First-principles data

* PdSrGe2Si [#107]: r²SCAN interband ε2 (0.5 eV) 59, interband ε2 (0.75 eV) 40, interband ε2 (1 eV) 29, interband ε2 (1.25 eV) 22, interband ε2 (1.5 eV) 16, interband ε2 (2 eV) 12
* AlGaZnTe4 [#82], temp. 300 K: r2SCAN+rVV10 cubic forces at classical thermal displacements percent of harmonic 19, four phonon percent of heat carrying phonons scattering 8, tunnelling percent of conductivity 1
* Tb2Ni2In [Cmmm]: r²SCAN unscreened plasma energy of free electrons 4.35 eV, least unscreened plasma energy over polarisations 2.75 eV, lowest plasmon 12.58 eV, plasmonic quality −ε1/ε2 at 633 nm 0.32, sunlight absorbed by an opaque piece 40 %, daylight through a 10 nm film 29 %
* Mn3Cr2SbP6O24 [#1]: r2SCAN+U mean electron mass 4.90 m_e
* RhInF6 [#148], temp. 600 K: r²SCAN frequency below which heat is carried in 100 nm grains (50%) 63 cm-1, frequency below which heat is carried in 100 nm grains (90%) 150 cm-1
* AlCo6Ge [#123]: r2SCAN + spin-orbit coupling spin magnetisation 1.18 T
* AlGaHgGeAs4 [#16]: HSE06 (remark: without spin-orbit coupling) calculated band gap 0.11 eV
* Zn2AuCa [#160]: GGA-PBEsol bulk modulus 52 GPa